monoclinic ZrO<sub>2</sub> [P2<sub>1</sub>/c], F<sub>i</sub>-C<sub>O</sub> complex / hybrid DFT (HSE06) (remark: C_O–F_i(+3) can rearrange into a lower defect; C_O–F_i can rearrange into a lower defect) / magnetic moment (q = +3) 0 Bohr magnetons
BN [F-43m], C on N's site next to interstitial H / hybrid DFT (HSE06) / magnetic moment (q = 0) 0 Bohr magnetons / magnetic moment (q = -2) 0 Bohr magnetons
rutile TiO<sub>2</sub> [P4<sub>2</sub>/mnm], H<sub>i</sub>-Mg<sub>Ti</sub> complex / hybrid DFT (HSE06) (remark: sensitive to the host's soft mode; the host may rearrange around Mg_Ti–H_i(+2)) / magnetic moment (q = +2) 1 Bohr magnetons
bixbyite In<sub>2</sub>O<sub>3</sub> [Ia-3], V<sub>In</sub> center / hybrid DFT (HSE06) (remark: v_In(+2) can rearrange into a lower defect; the host may rearrange around v_In(+2); another spin is within 0.1 eV) / magnetic moment (q = +2) 3 Bohr magnetons
monoclinic HfO<sub>2</sub>, F<sub>i</sub>-Ba<sub>Hf</sub> complex / hybrid DFT (HSE06) (remark: Ba_Hf–F_i can rearrange into a lower defect) / magnetic moment (q = 0) 1 Bohr magnetons / magnetic moment (q = -1) 0 Bohr magnetons / magnetic moment (q = -3) 0 Bohr magnetons
α-Al<sub>2</sub>O<sub>3</sub> [R-3c], H<sub>i</sub>-La<sub>Al</sub> complex / hybrid DFT (HSE06) (remark: the host may rearrange around La_Al–H_i(+3)) / magnetic moment (q = +3) 2 Bohr magnetons
Si, Zn<sub>Si</sub>-Ga<sub>Si</sub> complex / hybrid DFT (HSE06) / magnetic moment (q = 0) 1 Bohr magnetons / magnetic moment (q = -1) 0 Bohr magnetons
cubic calcium fluoride CaF<sub>2</sub> [Fm-3m], Na<sub>Ca</sub> center / hybrid DFT (HSE06) / magnetic moment (q = +1) 2 Bohr magnetons / magnetic moment (q = 0) 1 Bohr magnetons / magnetic moment (q = -1) 0 Bohr magnetons
C-type Y<sub>2</sub>O<sub>3</sub>, V<sub>Y</sub>-N<sub>O</sub> complex / hybrid DFT (HSE06) / magnetic moment (q = +4) 0 Bohr magnetons / magnetic moment (q = +2) 0 Bohr magnetons / magnetic moment (q = +1) 1 Bohr magnetons / magnetic moment (q = 0) 2 Bohr magnetons / magnetic moment (q = -3) 1 Bohr magnetons
hexagonal La<sub>2</sub>O<sub>3</sub> [P-3m1], H<sub>i</sub>-V<sub>O</sub> complex / hybrid DFT (HSE06) (remark: another spin is within 0.1 eV) / magnetic moment (q = -2) 3 Bohr magnetons